La2Ir3Ga5 in Ibam / r²SCAN / mean atoms-in-molecules (AIM) charge on La: 1.58 e / mean atoms-in-molecules (AIM) charge on Ir: -1.33 e / mean atoms-in-molecules (AIM) charge on Ga: 0.17 e
MgCaBaAs<sub>2</sub> in Cmc2<sub>1</sub>, orthorhombic / r2SCAN+rVV10 / mean atoms-in-molecules (AIM) charge on Ba: 1.33 e / mean atoms-in-molecules (AIM) charge on Ca: 1.39 e / mean atoms-in-molecules (AIM) charge on Mg: 1.55 e / mean atoms-in-molecules (AIM) charge on As: -2.14 e
TlCa2AcTe4 in P2/m / r2SCAN+rVV10 / mean atoms-in-molecules (AIM) charge on Tl: 0.42 e / mean atoms-in-molecules (AIM) charge on Ca: 1.48 e / mean atoms-in-molecules (AIM) charge on Ac: 1.92 e / mean atoms-in-molecules (AIM) charge on Te: -1.32 e
Y2ZrZn in P4/mmm / r²SCAN / mean atoms-in-molecules (AIM) charge on Y: 1.22 e / mean atoms-in-molecules (AIM) charge on Zr: -0.98 e / mean atoms-in-molecules (AIM) charge on Zn: -1.45 e
Ac<sub>2</sub>ONF in P3m1, trigonal / r²SCAN / mean atoms-in-molecules (AIM) charge on Ac: 2.11 e / mean atoms-in-molecules (AIM) charge on O: -1.46 e / mean atoms-in-molecules (AIM) charge on N: -1.88 e / mean atoms-in-molecules (AIM) charge on F: -0.89 e
Ga<sub>4</sub>LaCa in Immm, orthorhombic / r²SCAN / mean atoms-in-molecules (AIM) charge on Ca: 1.41 e / mean atoms-in-molecules (AIM) charge on La: 1.49 e / mean atoms-in-molecules (AIM) charge on Ga: -0.72 e
CaNi5Ga7 in Imm2 / r²SCAN / mean atoms-in-molecules (AIM) charge on Ca: 1.33 e / mean atoms-in-molecules (AIM) charge on Ni: -0.39 e / mean atoms-in-molecules (AIM) charge on Ga: 0.09 e
C<sub>10</sub>H<sub>8</sub>CdN<sub>2</sub>O<sub>4</sub>S in P-42<sub>1</sub>m, tetragonal / r2SCAN+rVV10 / mean atoms-in-molecules (AIM) charge on N: -1.31 e / mean atoms-in-molecules (AIM) charge on H: 0.10 e / mean atoms-in-molecules (AIM) charge on Cd: 1.41 e / mean atoms-in-molecules (AIM) charge on C: 0.20 e / mean atoms-in-molecules (AIM) charge on O: -1.42 e / mean atoms-in-molecules (AIM) charge on S: 4.08 e